Calculated properties

r2SCAN meta-GGA predicts that TlCrBF6 (space group P1) has a computed band gap of 2.24 eV.
r2SCAN meta-GGA predicts that intermetallic Zr5Ir3 (space group P63/mcm) has a computed band gap of 0.00 eV.